Task: estimate the r2SCAN+rVV10 with HSE06 band edges result for a vacancy on the gallium sublattice in GaSe (P-6m2) (site 2g at 0 0 0.08, in the growth that favours it most) (remark: further charges may be stable).
Answer: formation energy (charge +1, Fermi level at VBM) 2.87 eV, formation energy (charge 0, Fermi level at VBM) 2.41 eV, formation energy (charge -1, Fermi level at VBM) 2.47 eV, formation energy (charge -2, Fermi level at VBM) 4.07 eV and formation energy (charge -3, Fermi level at VBM) 5.75 eV